Simulation summary

With r²SCAN+rVV10, we obtain for monoclinic C6H4CuN6O2 (P21/m) a conduction-band effective mass at 8° from the a axis of 26 m_0.

Calculations on monoclinic NpY2Rb3Te6 (C2/m) with r²SCAN+rVV10 yield a conduction-band effective mass at 2° from the a axis of 0.41 m_0, an electron mass parallel to the b-axis of 0.51 m_0 and an effective electron mass at 2° to the ab-plane normal of 0.76 m_0.

Calculations on NaHgBr3 (P-1) with r²SCAN+rVV10 yield an electron effective mass me* at 14° to [1−11] of 0.29 m_0, an electron effective mass me* at 22° to [110] of 0.45 m_0 and an electron effective mass me* at 22° to [011] of 0.57 m_0.

Calculations on orthorhombic CaNaCs2Br5 (Cmc21) with r²SCAN+rVV10 yield an electron effective mass along a of 0.34 m_0, an electron mass parallel to the b-axis of 0.51 m_0 and a c-axis electron effective mass of 0.53 m_0.